First-principles data

Q: What does r2SCAN+rVV10 give for La3NSe2 (C2/c)?
A: The imaginary part of the interband dielectric function at 0.5 eV is 14, the imaginary part of the interband dielectric function at 0.75 eV is 8.1, the imaginary part of the interband dielectric function at 1 eV is 8.0, the imaginary part of the interband dielectric function at 1.25 eV is 4.3, the imaginary part of the interband dielectric function at 1.5 eV is 3.0 and the imaginary part of the interband dielectric function at 2 eV is 1.7.